{"compound": "SrCaYBiO6", "space_group": "P-1, no. 2", "system": "n-type carriers", "method": "HSE06 with spin–orbit coupling", "maximum power factor per unit relaxation time (PF/τ) at 300 K [×10¹⁰ W/(m K² s)]": 9.1, "maximum power factor per unit relaxation time (PF/τ) at 600 K [×10¹⁰ W/(m K² s)]": 28, "maximum power factor per unit relaxation time (PF/τ) at 900 K [×10¹⁰ W/(m K² s)]": 46}